Simulation summary

| compound | symmetry | case | method | result |
|---|---|---|---|---|
| Sc₃CoGa₃Sn₂(10-10) slab | P-62m | slab thickness = 18.0 Å | DFT-PBEsol | density of states N(E) averaged over approximately EF ± 0.2 eV 0.390 states/eV per atom |
| YO₂ | P4₂/mnm | - | TPSS | density of states N(E) averaged over approximately EF ± 0.2 eV 1.785 states/eV per atom |
| MoMnFeZn | F-43m | - | DFT-PBEsol | density of states N(E) averaged over approximately EF ± 0.2 eV 0.943 states/eV per atom; average band velocity magnitude at EF 1.835 10⁵ m/s; near-EF spin polarization -77.80 %; highest spin moment of any atom 0.721 μB; MAE (positive for easy axis) 0.000 meV/atom; K_MCA (> 0 for an easy axis) 0.000 MJ/m³ |
| elemental rhodium | Fm-3m | - | r2SCAN-L | density of states N(E) averaged over approximately EF ± 0.2 eV 1.395 states/eV per atom; average band velocity magnitude at EF 5.792 10⁵ m/s |